Computed values

| formula | symmetry | theory | net moment [μB/formula unit] |
|---|---|---|---|
| tetragonal AuTlI2 | I-42m | r2SCAN+rVV10 | 0.00 |
| orthorhombic Co3Ca5O8 | F222 | r2SCAN+U | 0.00 |